Computed values

Crystal; System; Method; Frequency below which heat is carried (50%) [cm-1]; Frequency below which heat is carried (90%) [cm-1]
α-tungsten monocarbide; T = 600 K; DFT (r2SCAN); 169; 230